compound & space group & theory & rms displacement along one axis at 298 K (Mg) [Å] & rms displacement along one axis at 298 K (N) [Å] & rms displacement along one axis at 298 K (O) [Å] \\
\hline
magnesium nitrate (Mg(NO$_{3}$)$_{2}$) & Pa$\bar{3}$, #205 & DFT (r2SCAN) & 0.111 & 0.110 & 0.137 \\